DFT-PBEsol run on Cs3Na3P2 (P3m1) finished: volume of the conventional unit cell (8 atoms) = 295.1 Å³